Calculated properties

* Li₅SbS₄ (space group Immm): r2SCAN energy above hull 78 meV/atom, cohesive energy 3.37 eV/atom, density 2.55 g/cm³, formation energy with spin-orbit coupling -1.144 eV/atom